Simulation summary

PET-OMat-S (machine-learned potential) predicts that Ni$_{2}$PdPtSi$_{2}$ (space group P4mm, #99) (m/n superlattice, m = 1, n = 1) has a Hill shear modulus of 63.36 GPa, a Hill Young's modulus E$_{H}$ of 171.5 GPa, a frequency of the highest optical mode at Γ in the computed cell of 439.6 1/cm, an isotropic Poisson ratio (VRH) of 0.353, a longitudinal sound velocity v$_{l}$ (polycrystalline) of 5.227 km/s and a transverse acoustic velocity v$_{T}$ in polycrystalline form of 2.489 km/s. r2SCAN+rVV10 gives 1T-TiSeS a dip position in the reflection spectrum of 480 nm and a reflectivity at the bottom of the spectral dip of 25 %. r²SCAN predicts that Nb$_{5}$Mn$_{3}$ (space group P4/mmm, #123) has a stiffness coefficient c$_{11}$ of 374 GPa, a stiffness coefficient c$_{12}$ of 132 GPa, a stiffness coefficient c$_{13}$ of 147 GPa, a stiffness coefficient c$_{33}$ of 337 GPa, a stiffness coefficient c$_{44}$ of 73.2 GPa and a stiffness coefficient c$_{66}$ of 59.6 GPa. HSE gives monoclinic CsYP2O7 (space group #14) a calculated E$_{gap}$ of 6.9 eV. r2SCAN+D3(BJ) gives C$_{16}$H$_{10}$HgN$_{4}$O$_{2}$ (space group P$\bar{1}$, #2) (pressurized to 1 GPa) a conduction-band effective mass of 0.84 m_0. r2SCAN shifted to the HSE06 gap predicts that K4Pm3AcO8 (space group R-3m) has a RI (long-wavelength limit) of 1.83, a clamped-ion dielectric permittivity ε(∞) of 3.36, a refractive index n (λ = 589 nm) of 1.87, an optical anisotropy Δn in the long-wavelength limit of 0.086, a birefringence at 589 nm of 0.093 and a V$_{d}$ of 37. r2SCAN+rVV10 gives C7H5ONS (space group P21) a Pugh ratio (K/G) of 2.95, a longitudinal wave velocity of 3.37 km/s, a shear wave velocity of 1.63 km/s, a mean sound velocity v$_{m}$ of 1.83 km/s, a Debye temperature of 248 K and a minimal lattice thermal conductivity (k$_{min}$) of 0.77 W/m-K. HSE predicts that K$_{3}$Mn$_{2}$PaSe$_{6}$ (space group C2/m, #12) has a calculated E$_{gap}$ of 2.5 eV. r2SCAN with HSE06 band edges predicts that a Lu$_{\mathrm{i}}$ center in LuAG (LuAG) (growth conditions most conducive to defect formation) (remark: further charges may be stable) has a defect formation energy at the valence band maximum (q = +3) of -5.47 eV and a defect formation energy at the valence band maximum (q = +1) of 5.38 eV. r²SCAN gives AuGa (space group Pnma, #62) a Re(ε) at 633 nm of -22 and an ε$_{2}$ at 633 nm of 35. r2SCAN+rVV10 with HSE06 band edges predicts that F on Te's site in BaLaAuTeSe2 (space group Cmcm) (in the growth that favours it most) has a midgap formation energy of 1.72 eV. r²SCAN gives Rb2Sb2OSe3 (space group P1) a bulk modulus B of 12 GPa.